We ran DFT (r2SCAN) on Mn2SnN4 (space group Fd-3m) and found that its mass per unit volume is 6.33 g cm⁻³ and its cohesive energy Ec is 4.42 eV per atom.